{"compound": "SnPt2ZnSr", "space_group": "#119", "method": "GGA-PBEsol", "volume of the unit cell (10 atoms) [Å³]": 210.4, "volume per atom [Å³]": 21.04}
{"compound": "Fe3V", "space_group": "#221", "method": "CHGNet 0.3.0 (machine-learned potential)", "volume of the unit cell [Å³]": 44.53, "number of atoms in the cell": 4, "volume per atom [Å³]": 11.13}